r2SCAN run on PrCrGe3 in P63/mmc finished: cell volume V (10 atoms) = 195.0 Å³
LDA run on SnSiO4 in Cmmm finished: unit cell volume = 116.3 Å³, number of atoms in the cell = 12
r²SCAN+rVV10 run on Ba2AuAs in Fm-3m finished: volume of the conventional unit cell (Z = 4) = 496.5 Å³
LDA run on Cd₃SSe₂ in I-4m2 finished: unit-cell volume (12 atoms) = 317.4 Å³, volume per atom = 26.45 Å³
LAK run on intermetallic Ti₂VBi in P4/mmm finished: unit cell volume (Z = 1) = 74.19 Å³, volume per atom = 18.55 Å³
PBE run on platinum nickel silicide PtNiSi in F-43m finished: unit cell volume = 170.5 Å³, number of atoms in the cell = 12
PBE run on hafnium tin selenide HfSnSe₄ in P4/mmm finished: unit cell volume (Z = 1) = 151.2 Å³
SevenNet-0 (machine-learned potential) run on TaWNi12Ga2 in I4/mmm finished: cell volume (32 atoms) = 376.5 Å³
EAM (force field) run on intermetallic FeCo₂Pt₃ in C2/m finished: conventional cell volume = 154.2 Å³, number of formula units Z = 2
r²SCAN+rVV10 run on Bi4Cu4Se9 in Pnma finished: unit-cell volume = 1622 Å³, number of atoms in the cell = 68
PBEsol run on intermetallic Cu₃Pb in I4/mmm finished: unit cell volume = 118.7 Å³, number of atoms in the cell = 8
PET-OMat-S (machine-learned potential) run on hafnium cobalt silicide HfCoSi₂ in Cmcm finished: unit cell volume (Z = 4) = 231.6 Å³, volume per atom = 14.48 Å³